| crystal | symmetry | method | volume of the conventional unit cell (hexagonal axes, Z = 3) [Å³] |
|---|---|---|---|
| rhombohedral PbPtF6 | R-3m, no. 166 | PBEsol | 324.0 |